We ran r²SCAN+U on LiCo2FeO4 in I-42m and found that its lowest zone-center optical mode frequency found in either magnetic configuration is 163 cm-1 and its spin-induced phonon frequency shift at the Gamma point is 14 cm-1.
We ran r²SCAN+U on alpha-Fe2O3 and found that its lowest zone-center optical mode frequency found in either magnetic configuration is 174 cm-1 and its spin-induced phonon frequency shift at the Gamma point is 38 cm-1.